Calculated properties

MnAuZn (P-62m) by r2SCAN meta-GGA → orbital-resolved DOS at E_F for Mn 3d (eV⁻¹ per Mn atom) 0.46, orbital-resolved DOS at E_F for Au 5d (eV⁻¹ per Au atom) 0.053, orbital-resolved DOS at E_F for Zn 3d (eV⁻¹ per Zn atom) 0.007
CaYPd2P2 (P-3m1) by r2SCAN meta-GGA → orbital-resolved DOS at E_F for Ca 3d (eV⁻¹ per Ca atom) 0.094, orbital-resolved DOS at E_F for Y 4d (eV⁻¹ per Y atom) 0.20, orbital-resolved DOS at E_F for Pd 4d (eV⁻¹ per Pd atom) 0.17, orbital-resolved DOS at E_F for P 3p (eV⁻¹ per P atom) 0.23
Hf3CoCu2Al3 (P-62m, #189) by r2SCAN meta-GGA → orbital-resolved DOS at E_F for Hf 5d (eV⁻¹ per Hf atom) 0.87, orbital-resolved DOS at E_F for Co 3d (eV⁻¹ per Co atom) 0.84, orbital-resolved DOS at E_F for Cu 3d (eV⁻¹ per Cu atom) 0.17, orbital-resolved DOS at E_F for Al 3p (eV⁻¹ per Al atom) 0.33
SrPtAuIn2 (P4/nmm) by r2SCAN meta-GGA → orbital-resolved DOS at E_F for Sr 4d (eV⁻¹ per Sr atom) 0.53, orbital-resolved DOS at E_F for Pt 5d (eV⁻¹ per Pt atom) 0.22, orbital-resolved DOS at E_F for Au 5d (eV⁻¹ per Au atom) 0.080, orbital-resolved DOS at E_F for In 5s (eV⁻¹ per In atom) 0.059, orbital-resolved DOS at E_F for In 5p (eV⁻¹ per In atom) 0.57